Computed values

With PBEsol, we obtain for Heusler Ru2MnGa [Fm-3m] a unit cell volume (Z = 4) of 206.6 Å³.
With PBE, we obtain for Mn2SbPb [P-6m2] a cell volume V of 85.42 Å³, a number of formula units Z of 1 and a volume per atom of 21.36 Å³.